Computed values

## La2Cu2GeSn (space group P-6m2), neutral Sn-on-Ge antisite, 24-atom cell
HISS results
density of states N(E) averaged over approximately EF ± 0.4 eV: 0.244 states/eV per atom

## MoAl2Sr3O9 (space group No. 164), evaluated at temperature T = 600 K
DFT-r2SCAN results
lattice thermal conductivity κL: 4.5 W m⁻¹ K⁻¹
isotopically pure lattice thermal conductivity: 4.5 W m⁻¹ K⁻¹
κL at 100 nm grain size: 3.9 W m⁻¹ K⁻¹
phonon thermal diffusivity: 1.3 mm²/s
constant-volume volumetric heat capacity ρc_v: 3.38 MJ/(m³ K)
anharmonic phonon line width in % of frequency (heat-capacity-weighted average): 4.4

## Nb2AlGa (space group I-4m2), 1 + 1 superlattice
PET-OMat-S (machine-learned potential) results
V/N: 17.0 Å³/atom

## Ti2PbO6(10-1) surface (space group No. 12), top layer O, then O and Ti, from the bulk band edges
DFT-HSE06 results
valence band maximum below the vacuum level: 8.20 eV

## Ga16Sr7PoTe16Se16(100) surface (space group No. 3)
DFT-r2SCAN results
surface energy γ: 0.33 J m-2

## Rb2UP2O8 (space group No. 147)
DFT-HSE06 results
highest U on-site moment magnitude within atom-centered spheres: 1.70 Bohr magnetons

## ZnInON (space group P3m1)
r2SCAN+rVV10 results
formation energy: -0.85 eV atom⁻¹

## NiPr2BaO5 (space group No. 71)
r2SCAN+U results
G-modulus: 59.8 GPa
elastic modulus: 155 GPa
transverse contraction ratio: 0.30
mass per unit volume: 6.79 g/cc
K: 127 GPa
A^U: 0.73